DFT results

Q: What does r²SCAN give for Ni4Sb (space group Imma)?
A: The formation energy per atom is 0.00 eV atom⁻¹.